| formula | space group | case | method | remark | result | experimental value |
|---|---|---|---|---|---|---|
| Mg3Pt7 | - | (100) film, about 14 Å thick ({110} on the underlying cubic axes), with In for the outermost Mg | MS1 | - | density of states within about 0.2 eV of the Fermi level 0.535 states/eV per atom | - |
| PtS | P42/m, no. 84 | - | DFT-r2SCAN | - | electron effective mass 0.66 electron masses | - |
| Ba(N3)Cl | P21/m | (001) surface, ending in N over 2 N | DFT-r2SCAN | - | outer atoms move out from slab middle (N) -0.08 Å | - |
| Ir(SO4)2 | C2/m, no. 12 | - | r²SCAN+rVV10 | has imaginary modes; without LO-TO splitting | highest zone-center phonon 1356 cm⁻¹ | - |
| interface of PbHf0.25Zr0.75O3 with BiScO3 on BiScO3(001) | - | - | a dielectric-dependent hybrid + SOC | this method failed a lab check: barrier for electrons | electron barrier from the first layer into the second 0.664 eV | - |
| SrSb | P63/mmc | - | PET-MAD-S 1.6 (machine-learned potential) | - | formation energy -1.15 eV per atom | - |
| NdTe2Se | Cmcm, no. 63 | - | r²SCAN+rVV10 | - | interband ε2 (0.5 eV) 14; interband ε2 (0.75 eV) 19; interband ε2 (1 eV) 8.5; interband ε2 (1.25 eV) 4.2; interband ε2 (1.5 eV) 2.7; interband ε2 (2 eV) 1.7 | - |
| CrIr | P4/mmm | - | DFT-r2SCAN | - | Poisson's ratio (Hill average) 0.261; longitudinal speed of sound in a polycrystal 6.130 km/s; transverse speed of sound in a polycrystal 3.488 km/s; elastic Debye temperature 492.4 K | - |
| V2CrGa | Ama2, no. 40 | - | r²SCAN + SOC | - | magnetic anisotropy constant 0.14 MJ/m³; magnetic anisotropy energy 0.016 meV per magnetic atom; spin magnetisation 0.11 T | - |
| Zn4B6O13 | I-43m, no. 217 | V_B | r²SCAN with HSE06 band edges | - | zero phonon line (electron capture at charge 0) 3.10 eV; classical barrier to nonradiative capture (electron capture at charge 0) 0.01 eV | - |
| CrTaO4 | Cmmm, no. 65 | - | r²SCAN+U | - | hole mass (along c) 2.0 m_e; hole mass (along b) 3.6 m_e; hole mass (along a) 4.1 m_e | - |
| Sr4CoPd3 | Amm2, no. 38 | - | DFT-r2SCAN | - | volume 27.8 Å³ per atom | - |
| La2Te | Pnma, no. 62 | wavelength: 633, thickness: 10 | PBEsol, from the optical spectrum | - | plasma energy of the free electrons 1.46 eV | - |
| SnSe2 | R-3m, no. 166 | - | r²SCAN+rVV10 | - | electron density of states mass 0.76 m_e; effective density of conduction states at 300 K 1.7e+19 per cm³; distance to the next conduction band 3.56 eV; hole mass 0.68 m_e; hole density of states mass 4.0 m_e; effective density of valence states at 300 K 2e+20 per cm³ | - |
| Ge3SbTe6 | P21/m, no. 11 | - | DFT-HSE06 | - | theoretical band gap 0.00 eV | - |
| RbK2P | Fm-3m, no. 225 | - | PBEsol on HSE06 bands + SOC | - | electron mobility at 300 K (mean over directions) 157.5 cm²/(V s) | - |
| ZrGeO4 | Cm, no. 8 | - | optPBE-vdW | - | formation energy -2.58 eV per atom | - |
| BaSc2Te4 | Pnma | - | r²SCAN+rVV10 shifted to the HSE06 gap | - | refractive index at long wavelengths 3.00; electronic permittivity 9.01; refractive index at 589 nm 3.80; birefringence at long wavelengths 0.101; birefringence at 589 nm 0.425; onset of direct absorption at 1 per μm 1.64 eV | - |
| HgC12N6H8Br2 | P-1 | - | r²SCAN+rVV10 and r²SCAN | - | electron Frohlich coupling 5.02; electron polaron binding 76 meV; hole Frohlich coupling 3.93; hole polaron binding 62 meV; mean longitudinal polar phonon 15 meV | - |
| Sr3CoO5 | I4/mcm, no. 140 | - | r²SCAN+U | - | nearest neighbours (Co–O) 1.78 Å; nearest neighbours (Sr–O) 2.45 Å | - |
| Ca11Fe2N10 | Cm, no. 8 | - | DFT-r2SCAN | - | electron density of states mass 2.5 m_e; effective density of conduction states at 300 K 1e+20 per cm³; distance to the next conduction band of its spin 0.17 eV; distance to the conduction bottom of the other spin 0.05 eV; hole mass 2.8 m_e; hole density of states mass 2.1 m_e | - |
| MgIn | I41/a, no. 88 | - | DFT-r2SCAN | - | formation energy -0.09 eV per atom | - |
| Y10RuAg3 | P63/mmc, no. 194 | - | DFT-r2SCAN | - | field gradient Vzz (Ru) 10.7 ×10²¹ V/m²; field gradient's asymmetry (Ru) 0.00; quadrupole coupling size (Ru) 119 MHz; highest NQR line (Ru) 35.7 MHz; field gradient Vzz (Ag) 5.93 ×10²¹ V/m²; field gradient's asymmetry (Ag) 0.77 | - |
| GaAl2VO6 | R3, no. 146 | - | r²SCAN+U and HSE06 | - | largest longitudinal e 1.11 C/m²; largest longitudinal d 4.3 pC/N; largest shear d 8.1 pC/N; size of hydrostatic d 2.3 pC/N; largest longitudinal g 34.9 mV m/N; largest thickness coupling k2 2.6 % | - |
| CrPtB | Cmcm, no. 63 | - | DFT-r2SCAN | - | states at the Fermi level per eV per atom of its element (Cr 3d) 0.65; states at the Fermi level per eV per atom of its element (Pt 5d) 0.40; states at the Fermi level per eV per atom of its element (B 2p) 0.098 | - |
| CaNiIrSi2 | I-4m2, no. 119 | - | DFT-r2SCAN | - | volume 15.9 Å³ per atom | - |
| Th4Os2Br3 | P-3m1 | - | r²SCAN+rVV10 | - | nearest neighbours (Th–Os) 2.78 Å; nearest neighbours (Th–Br) 3.15 Å | - |
| CuGeSbSe | R3m, no. 160 | - | MACE-MPA-0 (machine-learned potential) | - | shear modulus (Hill average) 19.58 GPa; Young's modulus (Hill average) 51.83 GPa; elastic constant C11 79.91 GPa; elastic constant C12 36.33 GPa; elastic constant C13 28.34 GPa; elastic constant C33 95.42 GPa | - |
| MnCo2Ge | Fm-3m, no. 225 | under biaxial strain of -4.5% in the (001) plane, other dimensions fixed | DFT (LDA) | - | magnetic moment 1.22 μB per atom | unstrained MnCo2Ge (Fm-3m): saturation moment per atom = 1.28 μB |
| TiAu4 | Pnma, no. 62 | - | rMS-RPBEl | doubtful: it includes the strain energy of another functional's geometry | energy relative to the I4/m structure 3.81 meV/atom | - |
| AgSbF6 | Ia-3, no. 206 | Ni_Sb | r²SCAN with HSE06 band edges | further charges may be stable | zero phonon line (hole capture at charge -2) 2.46 eV; relaxation energy (hole capture at charge -2) 1.11 eV; mean phonon energy (hole capture at charge -2) 35 meV; lower bound on the Huang Rhys factor (hole capture at charge -2) 31.2; emission peak if radiative (hole capture at charge -2) 1.36 eV | - |
| La5RhS4 | I4/mmm, no. 139 | - | r²SCAN+rVV10 | - | nearest neighbours (La–Rh) 2.88 Å; nearest neighbours (La–S) 2.94 Å | - |